Simulation summary

InGa3AlAs5 (space group R3m) / r2SCAN / unit cell volume (hexagonal axes): 716.9 Å³ / number of formula units Z: 3
Re2Gd2Ge2C (space group C2/m, monoclinic) / r2SCAN / unit-cell volume (Z = 2): 250.7 Å³
V-Zn compound V7Zn (space group I4/mmm, tetragonal) / HSE06 / volume of the conventional unit cell (16 atoms): 211.2 Å³
Hg2SSe (space group Cm) / Stillinger-Weber (force field) / unit cell volume (16 atoms): 425.2 Å³
Co3BeAl2 (space group P4/mmm) / r2SCAN / unit-cell volume (6 atoms): 62.16 Å³ / volume per atom: 10.36 Å³
aluminum nitride (AlN) (space group Fm-3m, cubic) / PBEsol / unit cell volume: 66.67 Å³ / number of atoms in the cell: 8 / volume per atom: 8.334 Å³
GaAl2P3 (space group R3m) / r²SCAN+rVV10 / unit cell volume (hexagonal axes): 366.1 Å³ / number of atoms in the cell: 18
WCa2SeO8 (space group P2/c, monoclinic) / HSE06 / unit cell volume: 309.8 Å³ / number of formula units Z: 2
magnesium gold phosphide (MgAuP) (space group Pnma, orthorhombic) / r2SCAN / unit cell volume: 211.6 Å³ / number of formula units Z: 4 / volume per atom: 17.63 Å³
yttrium iridium boride (Y2Ir6B) (space group Fm-3m, cubic) / r2SCAN / volume of the unit cell: 551.9 Å³ / number of formula units Z: 4 / volume per atom: 15.33 Å³
In-Au-Ni-Sn compound InAuNiSn (space group P3m1, trigonal) / WC / cell volume: 77.01 Å³ / number of atoms in the cell: 4
tungsten molybdenum vanadium sulfide (W2MoVS8) (space group Pmm2, orthorhombic) / GFN1-xTB (tight binding) / unit-cell volume (Z = 1): 200.2 Å³